{"formula": "melt-quenched amorphous In-Sn-O (cation ratio In:Sn = 53:47)", "xc": "r2SCAN with HSE06's shift", "remark": "a learned potential made the glass", "real part of the refractive index at 633 nm": 2.110}